{"formula": "K3USb3Se8", "sg": "R-3m, rhombohedral", "xc": "r2SCAN+rVV10", "band centre from the valence band top (filled shells, Sb 5s) [eV]": -8.28, "electrons per atom (filled shells, Sb 5p)": 2.3, "electrons per atom (filled shells, Se 4p)": 4.7, "band centre from the valence band top (filled shells, Se 4p) [eV]": -2.50}
{"formula": "Zr2Ni2Zn3", "sg": "C2/m, monoclinic", "xc": "r2SCAN", "electrons per atom (filled shells, Zr 4d)": 3.5, "band centre from the Fermi level (filled shells, Zr 4d) [eV]": -2.17, "electrons per atom (filled shells, Ni 3d)": 8.9, "band centre from the Fermi level (filled shells, Ni 3d) [eV]": -2.23, "electrons per atom (filled shells, Zn 3d)": 9.9, "band centre from the Fermi level (filled shells, Zn 3d) [eV]": -7.43}
{"formula": "BaGaSnH", "sg": "P3m1, trigonal", "case": "holes", "xc": "HSE06+SOC", "Seebeck coefficient at 300 K (doping 1e+18 per cm³) [μV/K]": 248, "Seebeck coefficient at 300 K (doping 1e+19 per cm³) [μV/K]": 104, "Seebeck coefficient at 300 K (doping 1e+20 per cm³) [μV/K]": 58}
{"formula": "cotunnite-type PbBr2", "sg": "Pnma", "measured": "formation enthalpy = -67.1 kcal/mol", "xc": "PBE", "formation energy [eV/atom]": -0.94}
{"formula": "wurtzite-stannite Ag2HgSnSe4", "xc": "r2SCAN+rVV10", "colour CIELAB (L*)": 60, "colour CIELAB (a*)": 2, "colour CIELAB (b*)": -4, "colour CIELAB (C*)": 4}
{"formula": "wurtzite-stannite Cu2CdGeS4", "case": "holes", "xc": "r2SCAN+SOC", "remark": "The undoped crystal's own electrons and holes change the coefficient by 10 μV/K or more up to 10¹⁹ per cm³ at 900 K, and the second set's often at heavier doping and lower temperature too. Those values hang on the gap, and on giving electrons and holes the same relaxation time. r2SCAN usually makes a gap too narrow. HSE06 gives these bands a gap of 1.67 eV", "Seebeck coefficient at 600 K (doping 1e+18 per cm³) [μV/K]": 662, "Seebeck coefficient at 600 K (doping 1e+19 per cm³) [μV/K]": 467, "Seebeck coefficient at 600 K (doping 1e+20 per cm³) [μV/K]": 280, "Seebeck coefficient at 600 K (doping 1e+21 per cm³) [μV/K]": 131}
{"formula": "HfFeAl", "sg": "Imma", "xc": "r2SCAN", "remark": "metallic, and in good metals electrons carry most of the heat", "bulk over shear modulus": 1.42, "longitudinal sound speed [km/s]": 5.33, "transverse sound speed [km/s]": 3.21, "mean sound speed [km/s]": 3.55, "Debye temperature [K]": 423, "minimum lattice thermal conductivity [W/(m K)]": 1.0}
{"formula": "Li4AgGe", "sg": "Cmcm, orthorhombic", "xc": "r2SCAN", "states at the Fermi level per eV per atom of its element (Ag 4d)": 0.055, "states at the Fermi level per eV per atom of its element (Ge 4s)": 0.053, "states at the Fermi level per eV per atom of its element (Ge 4p)": 0.60}
{"formula": "tetragonal TiSb2 (112) grown on rhombohedral NaBiO3 (0001)", "xc": "r2SCAN+rVV10", "remark": "this method failed a lab check: work of separation", "work of separation [J/m²]": 3.66}
{"formula": "TlNiSbCl6", "sg": "P312", "xc": "r2SCAN+U+rVV10", "calculated least direct gap [eV]": 2.44, "calculated band gap with spin-orbit coupling [eV]": 2.28}
{"formula": "BaAsSe3", "sg": "P21/c", "case": "O on Se's site, site 4e at 0.13 0.19 0.95, in the growth that favours it most", "xc": "r2SCAN+rVV10 with HSE06 band edges", "remark": "further charges may be stable", "formation energy with Fermi level at valence band top (charge +1) [eV]": 0.53, "formation energy with Fermi level at valence band top (charge 0) [eV]": 0.56}
{"formula": "MgCO3", "sg": "P321, trigonal", "measured": "MgCO3 (trigonal): refractive index = 1.7 (at 589 nm, higher of two listed values)", "xc": "G0W0+BSE", "binding energy of the lowest direct exciton [eV]": 3.039, "energy of the lowest bright exciton [eV]": 7.199, "refractive index at 589 nm with excitons": 1.648}
{"formula": "BiInNbO6", "sg": "P42nm, tetragonal", "xc": "r2SCAN", "volume [Å³/atom]": 13.2}
{"formula": "In2Ga2Sn", "sg": "C2/m", "xc": "r2SCAN", "field gradient Vzz (In) [×10²¹ V/m²]": 1.94, "field gradient's asymmetry (In)": 1, "quadrupole coupling size (In) [MHz]": 36.2, "highest NQR line (In) [MHz]": 5.52, "field gradient Vzz (Ga) [×10²¹ V/m²]": -4.68, "field gradient's asymmetry (Ga)": 0.56}
{"formula": "chalcopyrite ZnGeAs2", "sg": "I-42d", "case": "Tm on Zn's site", "xc": "r2SCAN with HSE06 band edges", "remark": "further charges may be stable; 4f levels left out", "transition level above valence band (+1/0) [eV]": 1.03, "transition level below conduction band (+1/0) [eV]": 0.00}
{"formula": "Hf4WIn3", "sg": "P4/mmm, tetragonal", "xc": "r2SCAN", "mean Bader basin volume (Hf) [Å³]": 17.3, "mean Bader basin volume (W) [Å³]": 22.8, "mean Bader basin volume (In) [Å³]": 25.1}
{"formula": "Zr3ScV4Ge4", "sg": "I4mm, tetragonal", "xc": "r2SCAN", "remark": "without LO-TO splitting", "highest zone-center phonon [cm-1]": 303}
{"formula": "Sc3AgIn2(110) slab", "sg": "P4/mmm, tetragonal", "case": "thickness t = 7.1 Å", "xc": "LDA", "remark": "doubtful", "density of states within about 0.2 eV of the Fermi level [states/eV per atom]": 0.998}
{"formula": "InGaSb (In content 18.75%)/AlAsSb (Sb content 62.5%) heterojunction, strained to GaSb (001)", "xc": "HSE06+SOC", "electron barrier from the first layer into the second [eV]": 0.278, "hole barrier from the first layer into the second [eV]": 0.623, "calculated first layer's gap [eV]": 0.425, "calculated second layer's gap [eV]": 1.33}
{"formula": "HfZr2N", "sg": "R-3m", "case": "(11-20) surface, 9.6 Å film", "xc": "LDA", "density of states within about 0.2 eV of the Fermi level [states/eV per atom]": 1.135}
{"formula": "NiFeTe2", "sg": "P-4m2, tetragonal", "xc": "HSE06", "calculated least direct gap [eV]": 1.17}
{"formula": "FeNi2(311) slab", "sg": "Cmmm, orthorhombic", "xc": "r2SCAN", "surface energy [J/m2]": 2.23}
{"formula": "Ca3MgNb2O9", "sg": "P21/c, monoclinic", "xc": "r2SCAN", "electron effective mass [m_e]": 1.50}
{"formula": "zabuyelite (Li2CO3)", "sg": "C2/c", "measured": "formation enthalpy = -1215.9 kJ/mol (298 K)", "xc": "r2SCAN0", "formation energy [eV/atom]": -2.06}
{"formula": "TiTa2Ir3", "sg": "Cmmm, orthorhombic", "xc": "r2SCAN", "shear modulus [GPa]": 103, "Young's modulus [GPa]": 276, "Poisson ratio": 0.34, "density [g/cm³]": 17.6, "hydrostatic bulk modulus [GPa]": 278, "universal anisotropy index": 0.56}
{"formula": "P21/m ZrS3(001) on Pn-3m Cu2O(110)", "xc": "r2SCAN+rVV10", "work of separation [J/m²]": 0.748, "shortest distance across [Å]": 2.13, "interface dipole [eV]": 0.223}
{"formula": "SiSe", "sg": "Cmc21", "case": "sheet, 2 layers", "xc": "vdW-DF-cx", "cleavage energy [J/m2]": 0.32}
{"formula": "Mg2Hg7", "sg": "P-3m1, trigonal", "xc": "r2SCAN", "density [g/cm³]": 11.44, "energy above competing phases [meV/atom]": 36, "cohesive energy [eV/atom]": 0.80, "states at Fermi level [per eV per atom]": 0.37}
{"formula": "RbBiMo2O8", "sg": "P21/c, monoclinic", "xc": "r2SCAN", "electron effective mass [m_e]": 2.80}
{"formula": "K2Cu2Br7", "sg": "C2/m, monoclinic", "xc": "r2SCAN+rVV10", "nearest neighbours (Cu–Br) [Å]": 2.41, "nearest neighbours (K–Br) [Å]": 3.38}
{"formula": "YRuB2", "sg": "Pnma, orthorhombic", "xc": "r2SCAN", "colour CIELAB (L*)": 76, "colour CIELAB (a*)": 1, "colour CIELAB (b*)": 9, "colour CIELAB (C*)": 9}
{"formula": "ScMgZrPd", "sg": "P4mm, tetragonal", "xc": "r2SCAN", "states at the Fermi level per eV per atom of its element (Sc 3d)": 1.02, "states at the Fermi level per eV per atom of its element (Zr 4d)": 1.60, "states at the Fermi level per eV per atom of its element (Pd 4d)": 0.094}